| crystal | symmetry | functional | result |
|---|---|---|---|
| TlAg5S3 | P63/mcm | DFT-PBE | unit cell volume (Z = 2) 427.9 Å³ |
| Ac₂Ir₂O₇ | Fd3̄m, cubic | DFT-r2SCAN | unit cell volume (Z = 8) 1223 Å³ |